First-principles data

- La₂PdCu₃Sn₄ (P4̄m2): r²SCAN energy above the convex hull 13 meV per atom, cohesion energy 4.25 eV atom⁻¹, density of states at the Fermi energy 0.43 per eV per atom, unrenormalised electronic heat capacity coefficient 10.0 mJ/(mol K²), theoretical density 7.99 g cm⁻³, formation enthalpy with spin-orbit coupling -0.581 eV atom⁻¹